Calculated properties

CuVO3 (Imma)
functional: r²SCAN+U
unit cell volume: 324.8 Å³
number of formula units Z: 4

Ag2CdSnSe3S (P1)
functional: r2SCAN
cell volume V (8 atoms): 217.0 Å³

SnSiO3 (R-3)
functional: MACE-MPA-0 (machine-learned potential)
cell volume V (hexagonal axes): 433.4 Å³
number of atoms in the cell: 30
volume per atom: 14.45 Å³

Hf2CBi (P63/mmc)
functional: r2SCAN
cell volume (Z = 2): 145.1 Å³

EuZnIn (Imm2)
functional: PET-OMat-S (machine-learned potential)
cell volume: 307.2 Å³
number of atoms in the cell: 12

VNb2Mo4 (R3m)
functional: PBEsol
conventional cell volume (hexagonal axes): 335.9 Å³
number of atoms in the cell: 21

Ir2MnAl (P4/mmm)
functional: PET-OMat-S (machine-learned potential)
unit cell volume: 55.82 Å³
number of atoms in the cell: 4

PbSn2Te3 (Immm)
functional: PBEsol
unit-cell volume: 382.8 Å³
number of atoms in the cell: 12

HfWC2 (P63/mmc)
functional: r2SCAN
unit cell volume: 89.44 Å³
number of atoms in the cell: 8
volume per atom: 11.18 Å³

BaSrF4 (R-3m)
functional: PBEsol
unit-cell volume (hexagonal axes): 317.8 Å³
number of formula units Z: 3
volume per atom: 17.66 Å³

BaLaInO4 (Pca21)
functional: r2SCAN
volume of the conventional unit cell: 459.2 Å³
number of atoms in the cell: 28

titanium (Im-3m)
functional: WC
cell volume (2 atoms): 32.95 Å³
volume per atom: 16.47 Å³

Bi3Te2Se (P3m1)
functional: PBE+D3(BJ)
volume of the unit cell: 384.7 Å³
number of atoms in the cell: 12

6H-zinc monosulfide (P63mc)
functional: PBE
unit cell volume (12 atoms): 242.3 Å³

AlGaP2 (P-4m2)
functional: GFN1-xTB (tight binding)
cell volume: 87.67 Å³
number of atoms in the cell: 4

PtNi3Ge4 (R3)
functional: PBEsol
unit cell volume (hexagonal axes, 24 atoms): 324.5 Å³

ZrTaB2 (R-3m)
functional: PBE
conventional cell volume (hexagonal axes): 159.6 Å³
number of atoms in the cell: 12

silver metagermanate (Cc)
functional: SevenNet-l3i5 (machine-learned potential)
volume of the unit cell (Z = 4): 376.4 Å³
volume per atom: 15.68 Å³

MgZnGaNbO6 (R3)
functional: PBEsol
unit cell volume (hexagonal axes): 312.3 Å³
number of formula units Z: 3

BaMn2P2 (I4/mmm)
functional: PET-OMat-S (machine-learned potential)
conventional cell volume (10 atoms): 186.1 Å³

KY3Si4 (Pmmn)
functional: r2SCAN
volume of the conventional unit cell (16 atoms): 379.0 Å³
volume per atom: 23.69 Å³

MgZnSiTe4 (I-4)
functional: r2SCAN
unit cell volume: 438.9 Å³
number of atoms in the cell: 14

Sr2Mo3WS12 (C2)
functional: PET-OMAD-S (machine-learned potential)
volume of the conventional unit cell: 824.3 Å³
number of atoms in the cell: 36

dicalcium germanate (P-3m1)
functional: rigid-ion Morse (force field)
conventional cell volume (Z = 2): 198.6 Å³

CaPd2Al3 (P6/mmm)
functional: PBE
unit cell volume (Z = 1): 109.5 Å³

TiZr2HfSi4 (Pmm2)
functional: MACE-MPA-0 (machine-learned potential)
conventional cell volume: 137.5 Å³
number of formula units Z: 1
volume per atom: 17.19 Å³

Cd2Hg8Se3STe6 (Pm)
functional: PET-OMAD-S (machine-learned potential)
volume of the unit cell: 635.9 Å³
number of atoms in the cell: 20

Sn2C (I-4m2)
functional: r2SCAN
unit cell volume: 263.6 Å³
number of formula units Z: 4

SrFe2SiO5 (P-1)
functional: r²SCAN+U
unit cell volume: 901.4 Å³
number of atoms in the cell: 72

MnCoNi6 (Pmm2)
functional: MACE-MPA-0 (machine-learned potential)
volume of the unit cell: 89.34 Å³
number of formula units Z: 1

rock-salt sodium bromide
functional: PET-OMat-S+D3(BJ) (machine-learned potential)
unit cell volume (Z = 4): 204.7 Å³
volume per atom: 25.59 Å³

CuIn (P63/mmc)
functional: LDA
volume of the unit cell: 69.93 Å³
number of atoms in the cell: 4
volume per atom: 17.48 Å³